## Ca6Au5In intermetallic (No. 65)
r²SCAN results
average Bader volume of Ca: 14.0 Å3
average Bader volume of Au: 34.6 Å3
average Bader volume of In: 33.7 Å3